Calculated properties

* TaYAs (space group I4/mmm): MS-B86bl unit cell volume (12 atoms) 244.0 Å³
* Al6ScBN8 (space group P3m1): GGA-PBEsol volume of the conventional unit cell (Z = 1) 165.8 Å³
* Zn5CdSTe4Se (space group Cm): rev-vdW-DF2 volume of the unit cell (Z = 2) 666.3 Å³
* Bi4Re16Ta14Ti4K (space group P4/mmm): r²SCAN unit cell volume 720.3 Å³, number of atoms in the cell 39, volume per atom 18.47 Å³
* Y2Se3 (space group R-3m): LDA unit cell volume (hexagonal axes, 15 atoms) 396.9 Å³
* C15 Fe2Zr: MACE-MPA-0 (machine-learned potential) volume of the unit cell (24 atoms) 353.0 Å³
* Al2GaZnCa (space group I4mm): r²SCAN unit cell volume (Z = 2) 191.6 Å³
* VTiZrN3 (space group P3m1): GGA-PBEsol unit cell volume 59.10 Å³, number of atoms in the cell 6, volume per atom 9.851 Å³
* Y5Bi4Se (space group I4/m): r2SCAN+rVV10 unit cell volume (20 atoms) 593.6 Å³
* InCdPS (space group R3m): HSE volume of the conventional unit cell (hexagonal axes, 12 atoms) 307.3 Å³, volume per atom 25.61 Å³
* Al4Ir3Pt (space group Im-3m): HISS conventional cell volume 214.6 Å³, number of atoms in the cell 16, volume per atom 13.41 Å³
* Mg2Cr3O8 (space group P-1): r2SCAN+U volume of the unit cell 133.8 Å³, number of atoms in the cell 13
* Pt7Li (space group Fm-3m): GGA-PBE cell volume V 484.5 Å³, number of formula units Z 4, volume per atom 15.14 Å³
* B2 MgLa: r²SCAN cell volume 63.04 Å³, number of atoms in the cell 2, volume per atom 31.52 Å³
* ReWS2Se2 (space group P-6m2): r2SCAN+D3(BJ) unit cell volume (Z = 1) 116.9 Å³
* Li2RaSiS4 (space group I-42m): PET-MAD-S 1.6 (machine-learned potential) unit cell volume (Z = 2) 374.1 Å³, volume per atom 23.38 Å³